{"compound": "CaZrGeO5", "space_group": "C2/c", "system": "+0.8% biaxial strain in the (001) plane", "method": "r2SCAN+SOC", "volume [Å³/atom]": 13.5}
{"compound": "intermetallic Y4NiCu3", "space_group": "#123", "method": "PET-OMat-S (machine-learned potential)", "bulk modulus B [GPa]": 72}